Compound & Space group & Theory & Result \\
\hline
tetragonal CuGaTe2(103) covered by face-centered cubic Rh(100) & - & r2SCAN+rVV10 & d_min (film–substrate) 2.42 Å; interface dipole barrier 0.282 eV \\
ZrSc6Y2 & P6/mmm & r2SCAN & Weiss constant θ 23 K \\
CsCuRu2O8 & R-3 & r2SCAN+U & cesium electric field gradient (V_zz) 7.81 ×10²¹ V/m²; Cs quadrupolar asymmetry parameter η_Q 0.00; magnitude of the Cs quadrupole coupling constant 0.648 MHz; highest pure quadrupole resonance frequency of cesium 0.139 MHz; copper electric field gradient (V_zz) -0.49 ×10²¹ V/m²; Cu quadrupolar asymmetry parameter η_Q 0.00 \\
CrAlNaF6 & Imma & r2SCAN + spin-orbit coupling & Cr orbital moment for magnetization along the c axis -0.027 μB; m_orb(Cr) for M ∥ a -0.024 μB \\